Task: estimate the PBEsol+D3(BJ) result for AlGa<sub>2</sub>InO<sub>6</sub> (Cm).
Answer: unit cell volume (20 atoms) 223.0 Å³

Task: estimate the DFT-r2SCAN result for HLiSe (Pmc2<sub>1</sub>).
Answer: unit cell volume 220.1 Å³ and number of atoms in the cell 12